{"compound": "Ti2TaCrN3", "space_group": "C2/m", "method": "GGA-PBEsol", "magnetic moment [μB/atom]": 0.06}
{"compound": "Hf2(PO4)2(SO4)", "space_group": "Pc, monoclinic", "method": "r2SCAN+rVV10", "magnetic moment [μB/atom]": 0.00}